Computed values

DFT (r2SCAN) run on CrMoN5Sc2 in P3m1 finished: unit cell volume = 727.2 Å³, number of formula units Z = 8, volume per atom = 10.10 Å³
PBE+U run on CoLiO6Si2 in Cc finished: volume of the unit cell = 528.0 Å³, number of formula units Z = 4, volume per atom = 13.20 Å³
CHGNet 0.3.0 (machine-learned potential) run on FeSi5 in I4/mcm finished: conventional cell volume (Z = 4) = 317.5 Å³, volume per atom = 13.23 Å³
PET-OMat-S (machine-learned potential) run on Ag2Bi2K2NaRb in Pm finished: cell volume = 290.0 Å³, number of formula units Z = 1
DFT (r2SCAN) run on Cu4PtY5 in P4/mmm finished: cell volume = 208.8 Å³, number of atoms in the cell = 10
DFT-PBEsol run on IrO6RbSb in P312 (remark: doubtful) finished: cell volume = 152.0 Å³, number of atoms in the cell = 9
r2SCAN+SOC run on YZnAl in P63/mmc finished: volume of the conventional unit cell (Z = 4) = 247.1 Å³
r2SCAN+rVV10 run on IOTh in P4/nmm finished: cell volume = 147.9 Å³, number of atoms in the cell = 6
r2SCAN+rVV10 run on Ba6MgO2Pb in Fm-3m finished: volume of the conventional unit cell = 1330 Å³, number of atoms in the cell = 40
HSE12s+SOC run on Ir2Mg3RhSi3 in P-62m finished: unit cell volume = 129.7 Å³, number of formula units Z = 1, volume per atom = 14.41 Å³
hybrid DFT (HSE06) run on Cs3ScF6 in Fm-3m finished: cell volume (40 atoms) = 912.9 Å³
DFT-PBE run on ordered Hf0.5Zr0.5O2 in P-4m2 finished: unit cell volume = 68.26 Å³, number of atoms in the cell = 6, volume per atom = 11.38 Å³